monoclinic Gd7Cu16MnO32 [#3] by r²SCAN+U -> unit cell volume 614.3 Å³, number of atoms in the cell 56
monoclinic W2Nb2C3 [#12] by r2SCAN -> unit-cell volume 166.2 Å³, number of formula units Z 2
rhombohedral CdO [#160] by optB86b-vdW -> unit cell volume (hexagonal axes, Z = 12) 398.9 Å³, volume per atom 16.62 Å³
orthorhombic ScGaTe2Se [#36] by r²SCAN+rVV10 -> cell volume (40 atoms) 1162 Å³
monoclinic CuF2 [#14] by SevenNet-0 (machine-learned potential) (remark: not the ground state) -> unit cell volume (6 atoms) 71.90 Å³
Nb [Im-3m] by MACE-MPA-0 (machine-learned potential) -> unit cell volume 36.50 Å³, number of atoms in the cell 2
HfTeH2 [R3m] by HISS -> cell volume (hexagonal axes, 12 atoms) 164.1 Å³
cubic Rb4SnS4 [#215] by PET-MAD-S 1.6 (machine-learned potential) -> conventional cell volume (Z = 1) 306.5 Å³